* Hf6CoGe2 (P-62m): r2SCAN rigidity modulus 69.7 GPa, elastic modulus 179 GPa, Poisson's ratio ν 0.28, ρ 12.5 g cm⁻³, bulk modulus under hydrostatic loading 138 GPa, universal anisotropic index 0.71
* CaLaIrGa (Amm2): r2SCAN rigidity modulus 26.1 GPa, elastic modulus 68.5 GPa, Poisson's ratio ν 0.31, ρ 7.36 g cm⁻³, bulk modulus under hydrostatic loading 60.6 GPa, universal anisotropic index 0.23
* MnSn2O6 (P42/mnm): r2SCAN+U rigidity modulus 107 GPa, elastic modulus 275 GPa, Poisson's ratio ν 0.29, ρ 6.43 g cm⁻³, bulk modulus under hydrostatic loading 213 GPa, universal anisotropic index 1.6
* Zr5Al13Ge2 (Immm): r2SCAN rigidity modulus 93 GPa, elastic modulus 218 GPa
* Ni5ZnS (P4/mmm): r2SCAN rigidity modulus 85.2 GPa, elastic modulus 223 GPa, Poisson's ratio ν 0.31, ρ 8.26 g cm⁻³, bulk modulus under hydrostatic loading 193 GPa, universal anisotropic index 0.22
* VWO4 (Cmmm): r2SCAN+U rigidity modulus 92 GPa, elastic modulus 245 GPa
* Ti3VAl2N2 (P3m1): r2SCAN rigidity modulus 131 GPa, elastic modulus 310 GPa, Poisson's ratio ν 0.18, ρ 4.51 g cm⁻³, bulk modulus under hydrostatic loading 163 GPa, universal anisotropic index 0.03
* semi-Heusler copper manganese antimonide: r2SCAN rigidity modulus 39 GPa, elastic modulus 101 GPa
* LaN2 (C2/c): r2SCAN rigidity modulus 45.3 GPa, elastic modulus 119 GPa, Poisson's ratio ν 0.32, ρ 6.31 g cm⁻³, bulk modulus under hydrostatic loading 107 GPa, universal anisotropic index 1.6
* MgZr2Rh (P4mm): r2SCAN rigidity modulus 54.8 GPa, elastic modulus 138 GPa, Poisson's ratio ν 0.26, ρ 6.54 g cm⁻³, bulk modulus under hydrostatic loading 95.5 GPa, universal anisotropic index 0.35
* Sc5SbS4 (Immm): r2SCAN rigidity modulus 54.1 GPa, elastic modulus 136 GPa, Poisson's ratio ν 0.26, ρ 4.10 g cm⁻³, bulk modulus under hydrostatic loading 94.6 GPa, universal anisotropic index 1.2
* Ag7NiAl8Te15I (P1): r2SCAN rigidity modulus 18 GPa, elastic modulus 47 GPa